Crystal; Space group; Case; Method; Remark; Result
trigonal Sn4PtSe10; P-3m1; -; rVV10; -; density of states within about 0.4 eV of the Fermi level 0.198 states/eV per atom
orthorhombic Cs3VCl6·4H2O; Immm; -; r2SCAN+SOC; -; "orbital moments (spins along a, V) -0.031 μB; orbital moments (spins along c, V) -0.032 μB"
1T-hafnium(IV) telluride; P-3m1; -; LDA; doubtful; density of states within about 0.4 eV of the Fermi level 0.269 states/eV per atom
orthorhombic GeS (germanium(II) sulfide); P2_12_12_1; -; r²SCAN; -; "strongest infrared line 264 cm-1; strongest infrared line's intensity 133 km/mol; total infrared intensity 894 km/mol; highest polar longitudinal frequency 333 cm-1"
monoclinic Gd2WO6; P2/c; -; r²SCAN; -; calculated band gap 3.52 eV
Sr2CaO3; P-3m1; holes; HSE06+SOC; -; "Seebeck coefficient at 900 K (doping 1e+18 per cm³) 850 μV/K; Seebeck coefficient at 900 K (doping 1e+19 per cm³) 652 μV/K; Seebeck coefficient at 900 K (doping 1e+20 per cm³) 454 μV/K; Seebeck coefficient at 900 K (doping 1e+21 per cm³) 263 μV/K"
rhombohedral MgRh2Sn4; R-3m; -; r²SCAN; -; "permittivity at 633 nm (ε1) -4.4; permittivity at 633 nm (ε2) 12"
monoclinic Fe3CoPt2; C2/m; -; PBEsol; without LO-TO splitting; highest zone-center phonon frequency 259 cm⁻¹
CaCo2O6; P-31m; +2.25% uniaxial strain along [11-20], other dimensions held; PET-OMat-S (machine-learned potential); -; lowest optical phonon at the zone centre (negative if imaginary) 163.0 cm⁻¹
monoclinic Ca3Cu2Ag4; C2/m; -; r²SCAN; -; "states at the Fermi level per eV per atom of its element (Ca 3d) 0.34; states at the Fermi level per eV per atom of its element (Cu 3d) 0.053; states at the Fermi level per eV per atom of its element (Ag 4d) 0.027"
triclinic Cs2In2(Te4O10)(TeO3)2; P-1; single point on the r2SCAN geometry; B3LYP; -; calculated band gap 4.76 eV
BaSnS3; Cmcm; -; r2SCAN+rVV10 shifted to the HSE06 gap; -; "calculated onset above band gap 0.40 eV; onset of direct absorption at 10 per μm 2.50 eV; direct absorption at 589 nm 3.6 per μm; efficiency of an ideal solar cell 0.5 μm thick by direct absorption 20.9 %"